DFT results

- TiO2 (112) (I41/amd)/cubic TlBr (100): r2SCAN+rVV10 with HSE06 band edges valence band offset ΔEv (positive if lower in TlBr) -3.19 eV, conduction band offset ΔEc (positive if lower in TlBr) -1.45 eV
- F-43m InP(100) on F-43m CuI(100), fit 2: r2SCAN+rVV10 with dielectric-dependent hybrid r2SCAN band edges (remark: not checked against measurements) valence band offset ΔEv (positive if lower in CuI) -0.60 eV, conduction band offset ΔEc (positive if lower in CuI) -2.00 eV
- B1 NaI (100)/hexagonal MgTe (10-10): r2SCAN+rVV10 with HSE06 band edges valence band offset ΔEv (positive if lower in MgTe) -0.969 eV, conduction band offset ΔEc (positive if lower in MgTe) 0.387 eV
- Fm-3m KCl(100) on R-3m RbLaO2(0001): r2SCAN+rVV10 with HSE06 band edges valence band offset ΔEv (positive if lower in RbLaO2) -4.68 eV, conduction band offset ΔEc (positive if lower in RbLaO2) -2.83 eV
- Ia-3 Lu2O3(110) on R-3 MgTiO3(10-14): r2SCAN+rVV10 with HSE06 band edges valence band offset ΔEv (positive if lower in MgTiO3) 0.827 eV, conduction band offset ΔEc (positive if lower in MgTiO3) 1.28 eV
- tetragonal HfO2 (101)/hexagonal MoTe2 (0001): r2SCAN+rVV10 with HSE06 band edges valence band offset ΔEv (positive if lower in MoTe2) -2.74 eV, conduction band offset ΔEc (positive if lower in MoTe2) 2.36 eV
- P42/nmc Zn3P2(101) on R-3m KHoS2(0001): r2SCAN+rVV10 with HSE06 band edges (remark: 4f levels left out) valence band offset ΔEv (positive if lower in KHoS2) 0.0929 eV, conduction band offset ΔEc (positive if lower in KHoS2) -1.92 eV
- C-type Ho2O3 (110)/cubic InP (110): r2SCAN+rVV10 with HSE06 band edges (remark: 4f levels left out) valence band offset ΔEv (positive if lower in InP) -1.96 eV, conduction band offset ΔEc (positive if lower in InP) 2.20 eV
- monoclinic ZrSe3 (001)/hexagonal CuScO2 (11-20): r2SCAN+rVV10 with HSE06 band edges valence band offset ΔEv (positive if lower in CuScO2) -0.430 eV, conduction band offset ΔEc (positive if lower in CuScO2) -3.14 eV
- cubic AlSb (110)/hexagonal BN (0001): r2SCAN+rVV10 with HSE06 band edges valence band offset ΔEv (positive if lower in BN) 1.69 eV, conduction band offset ΔEc (positive if lower in BN) -2.27 eV
- 4H-CdBr2 (0001) [4H polytype]/trigonal HfS2 (0001): r2SCAN+rVV10 with HSE06 band edges valence band offset ΔEv (positive if lower in HfS2) -1.08 eV, conduction band offset ΔEc (positive if lower in HfS2) 0.96 eV
- F-43m CdSe(110) on P-4m2 CdZnTe2(100) [zincblende (110)], fit 2: r2SCAN+rVV10 (remark: not checked against measurements) valence band offset ΔEv (positive if lower in CdZnTe2) -0.86 eV, conduction band offset ΔEc (positive if lower in CdZnTe2) -1.06 eV